DFT results

We ran r²SCAN on amorphous Fe69Ta16C10B5 (remark: a learned potential made the glass) and found that its specific mass is 9.65 g/cm3.

We ran r²SCAN on TaNb5C6 in No. 12 and found that its volumetric mass density is 8.84 g/cm3, its E_hull (compound itself excluded from the hull) is 10 meV atom⁻¹, its cohesion energy is 7.80 eV/atom and its D(EF) is 0.33 per eV per atom.

We ran r²SCAN on LaNi4Al in No. 65 and found that its volumetric mass density is 7.57 g/cm3, its E_hull (compound itself excluded from the hull) is -17 meV atom⁻¹, its cohesion energy is 4.77 eV/atom and its D(EF) is 0.37 per eV per atom.

When Bi2MgO6 in No. 162 is calculated with r²SCAN, the volumetric mass density is 7.71 g/cm3, the E_hull (compound itself excluded from the hull) is 119 meV atom⁻¹ and the cohesion energy is 3.87 eV/atom.

When ZrSiO4 in No. 119 is calculated with r²SCAN, the volumetric mass density is 4.447 g/cm3, the mean distance to the closest neighbouring atom is 1.828 Å, the lattice constant a is 3.723 Å, the c-axis length is 9.876 Å and the ⟨d⟩ from the Si site to its 6 NNs is 1.833 Å. Experiment gives ZrSiO4 (phase not stated) a density of 4.68 g/cm³.

We ran r²SCAN+rVV10 on amorphous As19Ge9S72 (remark: a learned potential made the glass) and found that its specific mass is 2.71 g/cm3.

When melt-quenched amorphous aluminum boron oxide (Al0.76B0.24O1.5) is calculated with r²SCAN+rVV10 (remark: a learned potential made the glass), the gravimetric density is 2.896 g/cm3, the Young's modulus is 134.849 GPa, the average coordination number of the cations is 4.238, the mean nearest-neighbour bond distance is 1.735 Å and the ΔEf is -3.036 eV/atom.

When NiTeO4 in P21/c is calculated with r²SCAN+U, the volumetric mass density is 6.29 g/cm3 and the E_hull (compound itself excluded from the hull) is -55 meV atom⁻¹.

We ran r²SCAN on Zr3N in No. 182 and found that its volumetric mass density is 6.52 g/cm3, its E_hull (compound itself excluded from the hull) is -3 meV atom⁻¹, its cohesion energy is 6.50 eV/atom and its D(EF) is 0.39 per eV per atom.

When CeZrS4 in No. 129 (2 + 2 superlattice) is calculated with r²SCAN, the volumetric mass density is 4.552 g/cm3, the mean distance to the closest neighbouring atom is 2.747 Å, the lattice constant a is 4.513 Å, the c-axis length is 12.88 Å, the average distance between Ce and its 8 nearest neighbours is 2.816 Å and the average distance between Zr and its 8 nearest neighbours is 2.729 Å.

We ran r²SCAN on Sc2IrCu in Fm-3m and found that its volumetric mass density is 8.58 g/cm3, its E_hull (compound itself excluded from the hull) is -17 meV atom⁻¹, its cohesion energy is 5.51 eV/atom and its D(EF) is 0.52 per eV per atom.

We ran r²SCAN on Cu2InS3 in No. 43 and found that its volumetric mass density is 4.73 g/cm3, its E_hull (compound itself excluded from the hull) is -5 meV atom⁻¹, its cohesion energy is 3.71 eV/atom and its D(EF) is 0.45 per eV per atom.

When Si13Se2 in P-4m2 is calculated with r²SCAN+rVV10, the volumetric mass density is 2.73 g/cm3, the E_hull (compound itself excluded from the hull) is 39 meV atom⁻¹ and the cohesion energy is 4.60 eV/atom.

When Fe2OsAlGe2 in No. 107 is calculated with r²SCAN, the volumetric mass density is 9.20 g/cm3, the E_hull (compound itself excluded from the hull) is 117 meV atom⁻¹, the cohesion energy is 4.89 eV/atom and the D(EF) is 0.45 per eV per atom.

We ran r²SCAN+rVV10 on KCuO in No. 139 and found that its volumetric mass density is 3.43 g/cm3, its E_hull (compound itself excluded from the hull) is -58 meV atom⁻¹ and its cohesion energy is 3.73 eV/atom. Experimentally, KCuO (KAgO type, I-4m2) has a density of 3.32 g/cm³ (X-ray density).

We ran r²SCAN on WIr3O8 in R-3 and found that its volumetric mass density is 12.47 g/cm3, its mean distance to the closest neighbouring atom is 1.976 Å, its lattice constant a is 6.923 Å, its c-axis length is 8.552 Å and its ⟨d⟩ from the W site to its 6 NNs is 1.958 Å.

We ran r²SCAN+rVV10 on C18H15AgN4O4 in No. 2 and found that its volumetric mass density is 1.90 g/cm3.

When Ca2Cu3AgSb4 in P-4m2 is calculated with r²SCAN, the volumetric mass density is 6.42 g/cm3.

When Ti4SnSb in No. 164 (2 + 2 superlattice) is calculated with r²SCAN, the volumetric mass density is 6.584 g/cm3, the mean distance to the closest neighbouring atom is 2.757 Å, the lattice constant a is 4.743 Å, the c-axis length is 11.18 Å, the average distance between Sn and its 11 nearest neighbours is 2.938 Å and the average distance between Sb and its 11 nearest neighbours is 2.927 Å.

When melt-quenched amorphous Ag–Si–S (8 at.% Ag, 29 at.% Si and 63 at.% S) is calculated with r²SCAN+rVV10 (remark: a learned potential made the glass), the specific mass is 2.60 g/cm3.

We ran r²SCAN on BaSi2 in P6/mmm and found that its volumetric mass density is 4.26 g/cm3, its E_hull (compound itself excluded from the hull) is 65 meV atom⁻¹, its cohesion energy is 4.18 eV/atom and its D(EF) is 0.61 per eV per atom. Experiment gives BaSi2 (orthorhombic BaSi2 type, Pnma) a density of 3.54 g/cm³.

When melt-quenched amorphous NbHfOx (Nb:Hf = 76:24) is calculated with r²SCAN+rVV10 (remark: a learned potential made the glass), the specific mass is 5.23 g/cm3.

We ran r²SCAN on La5Ir2 in C2/c and found that its volumetric mass density is 8.36 g/cm3, its E_hull (compound itself excluded from the hull) is -2 meV atom⁻¹, its cohesion energy is 5.45 eV/atom and its D(EF) is 1.02 per eV per atom.

When Bi3SbTe6 in No. 12 is calculated with r²SCAN+rVV10, the volumetric mass density is 7.28 g/cm3, the E_hull (compound itself excluded from the hull) is -2 meV atom⁻¹ and the cohesion energy is 2.78 eV/atom.

When CrTh4O8 in No. 81 is calculated with r²SCAN, the volumetric mass density is 9.46 g/cm3, the cohesion energy is 7.60 eV/atom and the D(EF) is 0.057 per eV per atom.

When Zn17Hf18N36 in P3m1 is calculated with r²SCAN, the volumetric mass density is 9.25 g/cm3, the E_hull (compound itself excluded from the hull) is 53 meV atom⁻¹, the cohesion energy is 5.53 eV/atom and the D(EF) is 0.23 per eV per atom.

We ran r²SCAN+rVV10 on Sr9Bi2Te6 in No. 14 and found that its volumetric mass density is 4.98 g/cm3, its E_hull (compound itself excluded from the hull) is 40 meV atom⁻¹ and its cohesion energy is 3.93 eV/atom.

When YHfNi in No. 129 is calculated with r²SCAN+rVV10, the volumetric mass density is 8.50 g/cm3, the E_hull (compound itself excluded from the hull) is 29 meV atom⁻¹, the cohesion energy is 5.62 eV/atom and the D(EF) is 0.96 per eV per atom.

We ran r²SCAN+rVV10 on ZrTe in P-6m2 and found that its volumetric mass density is 7.55 g/cm3, its E_hull (compound itself excluded from the hull) is -50 meV atom⁻¹, its cohesion energy is 5.28 eV/atom and its D(EF) is 0.12 per eV per atom.

When Ho8Ir24B5 in No. 221 is calculated with r²SCAN, the volumetric mass density is 17.87 g/cm3, the E_hull (compound itself excluded from the hull) is 15 meV atom⁻¹ and the D(EF) is 0.40 per eV per atom.

When Li2SiN2 in No. 122 is calculated with r²SCAN, the volumetric mass density is 2.57 g/cm3, the E_hull (compound itself excluded from the hull) is 47 meV atom⁻¹ and the cohesion energy is 4.55 eV/atom.

We ran r²SCAN on TiVCu in No. 129 and found that its volumetric mass density is 6.42 g/cm3, its E_hull (compound itself excluded from the hull) is -1 meV atom⁻¹, its cohesion energy is 4.51 eV/atom and its D(EF) is 0.82 per eV per atom.